DFT results

Compound; Space group; Theory; Electron-phonon coupling parameter; Average distance an electron travels between collisions at 300 K [nm]
MgSr2Zn; Fm-3m; DFT (r2SCAN); 0.462; 5.012